DFT results

We ran WC on AuCu3-type Sn3La and found that its mean Fermi velocity is 6.292 10⁵ m/s.